Calculated properties

Task: estimate the SCAN+rVV10 result for In2 La1 Sb1 Te6 (Pm).
Answer: volume per atom 36.4 Å³/atom

Task: estimate the r²SCAN result for Al1 Be1 Ga1 Te4 (I-4) (under biaxial strain of +1.6% in the (001) plane).
Answer: volume per atom 29.6 Å³/atom